Simulation summary

- Cu8YLi3 (P3m1): r²SCAN ΔEf -0.10 eV per atom
- Au2UGe2 (I4/mmm): GGA-PBEsol (remark: not the ground state) ΔEf -0.09 eV per atom
- WNb3Ta2 (R-3m): WC (remark: doubtful: it includes the strain energy of another functional's geometry) ΔEf 0.09 eV per atom
- Ag2B2S3Se (C2): PET-OMat-S (machine-learned potential) ΔEf -0.20 eV per atom
- Pt2ZrS2Se4 (P3m1): r2SCAN+D3(BJ)+SOC ΔEf -0.87 eV per atom
- AlGaAgCuO4 (I-4): GAM ΔEf -1.32 eV per atom
- RuK2Rb2O4 (C2/m): r²SCAN ΔEf -1.38 eV per atom
- L12 PdCu3 (Pm-3m): optB86b-vdW ΔEf -0.10 eV per atom
- CuPtY2 (P4/mmm): LDA ΔEf -0.73 eV per atom
- tetragonal PdS: r²SCAN ΔEf -0.47 eV per atom [experimental value: formation enthalpy = -75 kJ/mol]
- Hg2Cd2SeTe3 (Pmm2): rev-vdW-DF2 ΔEf -0.25 eV per atom
- α-Ta2C (P-3m1): r2SCAN0 ΔEf -0.82 eV per atom [experimental value: formation enthalpy = -51 kcal/mol (298 K)]
- MoRu2Si (P4/mmm): PET-MAD-S 1.6 (machine-learned potential) ΔEf -0.34 eV per atom
- Hf3S2 (I4/mmm): RPA@r2SCAN ΔEf -1.26 eV per atom
- BaP3 (P21/c): HSE ΔEf -0.78 eV per atom
- AgAuZr2 (P4/mmm): HSE (remark: doubtful: it includes the strain energy of another functional's geometry) ΔEf -0.18 eV per atom